formula, symmetry, theory, result
BaVNiAs2, I-4m2, r2SCAN meta-GGA, volume of the unit cell (Z = 2) 212.3 Å³; volume per atom 21.23 Å³
Hf3Zr3AuSn, No. 146, r2SCAN meta-GGA, "unit cell volume (hexagonal axes, Z = 3) 508.0 Å³; volume per atom 21.17 Å³"
Na2Mn3Cl8, No. 166, r²SCAN+U, unit cell volume (hexagonal axes) 945.4 Å³; number of atoms in the cell 39
CoPt2NiGe4, No. 6, SevenNet-l3i5 (machine-learned potential), volume of the conventional unit cell 120.6 Å³; number of atoms in the cell 8
X2-yttrium orthosilicate, -, r2SCAN meta-GGA, unit cell volume 858.2 Å³; number of atoms in the cell 64
Zn2TaN3, Cmc21, HSE06+D3, volume of the unit cell (Z = 4) 296.4 Å³
Pt2O3F2, No. 2, r2SCAN meta-GGA, unit cell volume (Z = 2) 158.1 Å³; volume per atom 11.29 Å³
AuSbTe2, R3m, DFT (PBE), "unit cell volume (hexagonal axes, 12 atoms) 333.5 Å³"
LiAg, No. 187, DFT (PBE), unit cell volume 33.41 Å³; number of formula units Z 1
AlLaAg2, R-3m, HSE06 hybrid DFT, "unit-cell volume (hexagonal axes, 12 atoms) 274.1 Å³"
Rh5Ga2Si, No. 55, r2SCAN meta-GGA, unit cell volume 215.5 Å³; number of formula units Z 2
BiFeO4, No. 13, r²SCAN+U, cell volume V 141.8 Å³; number of atoms in the cell 12
Na2TlTaSe4, No. 121, MACE-MPA-0 (machine-learned potential), cell volume (16 atoms) 462.7 Å³
Zn3V2O8 (zinc orthovanadate), No. 2, PBE0, cell volume (Z = 1) 163.3 Å³
CaMn2PAs, I4mm, DFT (PBEsol), cell volume 156.2 Å³; number of formula units Z 2
phenacite-type lithium tungstate, -, PBE+U, "unit cell volume (hexagonal axes, 126 atoms) 1780 Å³"
RhAs3 (rhodium triarsenide), No. 204, vdW-DF-cx, unit cell volume 609.0 Å³; number of atoms in the cell 32
Sc2CuC2, No. 12, r2SCAN meta-GGA, cell volume V (Z = 4) 275.6 Å³; volume per atom 13.78 Å³
RuIrCuPt, P4mm, DFT (PBE), cell volume V (Z = 1) 56.14 Å³; volume per atom 14.03 Å³
Ra3Sm4O9, No. 174, r2SCAN meta-GGA, cell volume V 306.7 Å³; number of formula units Z 1
MgZnSe2, No. 156, r2SCAN meta-GGA, volume of the unit cell 89.88 Å³; number of formula units Z 1
V2OF8, No. 15, r²SCAN+U+rVV10, unit cell volume 516.6 Å³; number of atoms in the cell 44
Zr6CuBi2, No. 189, r2SCAN meta-GGA, cell volume 202.0 Å³; number of atoms in the cell 9
NaBaPtH5, Imm2, DFT (PBEsol), volume of the conventional unit cell (16 atoms) 229.4 Å³
tetragonal bismuth oxyiodide, -, r²SCAN+D3, unit-cell volume (Z = 2) 147.8 Å³
MgSnAs2, No. 33, DFT (PBEsol), unit cell volume (Z = 4) 440.6 Å³
La2(CN2)3, C2/m, r²SCAN+rVV10, volume of the conventional unit cell 325.8 Å³; number of atoms in the cell 22
ZrHfTi2O8, No. 6, DFT (PBE), conventional cell volume 228.0 Å³; number of formula units Z 1
KMgBO3, No. 198, r2SCAN meta-GGA, cell volume V 316.3 Å³; number of atoms in the cell 24
Nb3Al, Immm, DFT (PBEsol), unit cell volume (Z = 2) 137.6 Å³
CdZnSi2As4, I-4, r2SCAN meta-GGA, unit cell volume 363.0 Å³; number of formula units Z 2
ZnIn2SnP4, I-4, r2SCAN meta-GGA, cell volume V 386.1 Å³; number of formula units Z 2